Calculated properties

Q: What does SOGGA11 give for RuPtNiAl3 (No. 99)?
A: The cell volume (6 atoms) is 81.14 Å³.

Q: What does DFT (r2SCAN) give for Ni4PdPt (No. 47)?
A: The cell volume is 73.44 Å³, the number of atoms in the cell is 6 and the volume per atom is 12.24 Å³.

Task: estimate the MACE-MPA-0 (machine-learned potential) result for CdSe (No. 186).
Answer: cell volume (Z = 8) 484.8 Å³

Task: estimate the SOGGA result for BaAgSn (P4/nmm).
Answer: cell volume (6 atoms) 178.6 Å³

Q: What does DFT (r2SCAN) give for YSb3Te7Se2 (No. 20)?
A: The cell volume (52 atoms) is 1803 Å³.

Q: What does DFT (r2SCAN) give for NaAuS (No. 12)?
A: The cell volume (24 atoms) is 611.8 Å³.

Task: estimate the hybrid DFT (HSE06) result for Ba6CdAu (No. 139).
Answer: cell volume (16 atoms) 813.6 Å³ and volume per atom 50.85 Å³

Q: What does PET-OMat-S (machine-learned potential) give for L12 YPt3 (Pm-3m)?
A: The cell volume is 69.95 Å³ and the number of atoms in the cell is 4.

Task: estimate the DFT-PBEsol result for SrGe2 (No. 164).
Answer: cell volume 75.30 Å³ and number of formula units Z 1

Q: What does HISS give for VPt3 (Pm-3m)?
A: The cell volume (Z = 1) is 59.28 Å³.

Q: What does DFT-PBEsol give for AuPtAl4 (No. 66)?
A: The cell volume (Z = 4) is 397.5 Å³.

Q: What does DFT (r2SCAN) give for wurtzite SiGe (No. 186)?
A: The cell volume is 85.15 Å³, the number of atoms in the cell is 4 and the volume per atom is 21.29 Å³.

Q: What does DFT (r2SCAN) give for ZrRhP (No. 62)?
A: The cell volume (Z = 4) is 183.5 Å³ and the volume per atom is 15.29 Å³.

Task: estimate the r2SCAN+rVV10 result for C14H11GdN2O11 (No. 2).
Answer: cell volume 751.9 Å³, number of atoms in the cell 78 and volume per atom 9.640 Å³

Task: estimate the DFT-PBEsol result for KNaHfF6 (No. 149).
Answer: cell volume (Z = 1) 159.4 Å³

Task: estimate the rev-vdW-DF2 result for Cs5PtTe (No. 160).
Answer: cell volume (hexagonal axes, Z = 3) 1205 Å³ and volume per atom 57.38 Å³

Q: What does HSEsol give for MgMnRh2 (No. 166)?
A: The cell volume (hexagonal axes, 12 atoms) is 168.4 Å³.

Q: What does DFT (r2SCAN) give for V7W3Si6 (No. 189)?
A: The cell volume is 212.3 Å³ and the number of atoms in the cell is 16.

Task: estimate the PET-OMat-S (machine-learned potential) result for NiCdGe8 (C222).
Answer: cell volume 380.9 Å³, number of formula units Z 2 and volume per atom 19.05 Å³

Q: What does r2SCAN+rVV10 give for PbIF (Pnma)?
A: The cell volume (Z = 4) is 322.8 Å³.

Task: estimate the PET-OMat-S (machine-learned potential) result for TaNbC (No. 11).
Answer: cell volume (12 atoms) 169.5 Å³

Task: estimate the DFT-PBEsol result for TiNb2Ni2Ru (No. 139).
Answer: cell volume (24 atoms) 336.8 Å³

Task: estimate the DFT-PBEsol result for MgNb2C (No. 8) (remark: doubtful: it relaxed to a cell whose proportions differ from the given one's by over 8%).
Answer: cell volume (8 atoms) 125.8 Å³ and volume per atom 15.72 Å³

Q: What does DFT (r2SCAN) give for GaAs?
A: The cell volume is 181.9 Å³, the number of formula units Z is 4 and the volume per atom is 22.74 Å³.